Values from experiment

When Ti (β, bcc, Im-3m, 2 atoms per cell, above 882 C) is measured, the cell volume is 36.15 Å³, or 18.07 Å³ per atom.